ST12 germanium; r2SCAN meta-GGA; bulk modulus: 63 GPa; vs expt.: bulk modulus 76 GPa (Ge-III, st12, pressure derivative fixed at 5, compression)
CdAt2 (space group R-3m), free-standing 2D crystal, 2 layers; rVV10; surface ionization energy: 5.86 eV
Rh2PdZn3 (space group P4/mmm); HSE06 hybrid DFT; density of states within about 0.2 eV of the Fermi level: 0.286 states/eV per atom
Sr3Cr2O8 (space group R-3m), V(Sr)^{0} (10-fold site), 26-atom cell; r2SCAN meta-GGA; mean outward shift of the defect site's first shell of neighbours: 0.046 Å; largest shift of a host atom: 0.159 Å
Fe8Si (space group I4/mmm); r2SCAN meta-GGA; field gradient Vzz (Si): 0.82 ×10²¹ V/m²; field gradient's asymmetry (Si): 0.00
BiTe (space group Fm-3m); G₀W₀@r2SCAN; lifetime of electrons at 2 eV by G0W0: 4.6 fs; inelastic mean free path of electrons at 2 eV by G0W0: 6.9 nm; inelastic mean free path of electrons at 5 eV by G0W0: 2.7 nm; lifetime of holes at 2 eV by G0W0: 14.1 fs; inelastic mean free path of holes at 2 eV by G0W0: 11.4 nm
SrMg4In4 (space group P4_2/nmc); r2SCAN meta-GGA; nearest neighbours (Mg–In): 2.91 Å; nearest neighbours (Sr–In): 3.55 Å
Cs2CaH4 (space group I4/mmm); r2SCAN meta-GGA (remark: without LO-TO splitting); highest zone-center phonon: 1038 cm⁻¹